Simulation summary

[r2SCAN meta-GGA] Zr4RhCu (space group No. 65): plasma energy = 3.54 eV, root mean square (RMS) electron velocity on the Fermi surface = 4.37 ×10⁵ m/s, ρ·λ = 18.7 ×10⁻¹⁶ Ω m², ω_p,min = 3.27 eV, maximum plasma energy ħω_p = 3.74 eV, ρ × λ (best axis) = 16.4 ×10⁻¹⁶ Ω m²
[DFT (PBEsol)] AuIrO2 (space group P63/mmc) (remark: without LO-TO splitting): highest phonon wavenumber at q = 0 (without LO–TO splitting) = 642 cm⁻¹
[r2SCAN meta-GGA] Sm2Sn2O7 (space group Fd-3m): frequency of the highest polar LO mode = 680 cm⁻¹
[r2SCAN+rVV10] Sr2SbH (space group No. 129): minimum Sr–H interatomic distance = 2.46 Å, minimum Sb–H interatomic distance = 3.30 Å
[r2SCAN+rVV10] Sr2Ga (space group No. 139): hull distance = 39 meV per atom, cohesive energy per atom = 2.61 eV per atom, density = 3.69 g/cm³
[BEEF-vdW, with its ensemble's spread] AlB2-type NbB2 (space group No. 191): enthalpy of formation = -0.73 eV per atom [expt.: formation enthalpy = -59 kcal/mol (298 K)]
[r2SCAN meta-GGA] K2SrP2O7 (space group No. 14): effective hole mass parallel to b = 8.8 mₑ, hole mass along an axis tilted 26° from [101] = 10 mₑ
[r2SCAN + SOC] CuBSeS (space group No. 9), free holes: Seebeck coefficient at 300 K and a carrier concentration of 1e+18 cm⁻³ = 444 μV K⁻¹, Seebeck coefficient at 300 K and a carrier concentration of 1e+19 cm⁻³ = 254 μV K⁻¹, Seebeck coefficient at 300 K and a carrier concentration of 1e+20 cm⁻³ = 108 μV K⁻¹, Seebeck coefficient at 300 K and a carrier concentration of 1e+21 cm⁻³ = 52 μV K⁻¹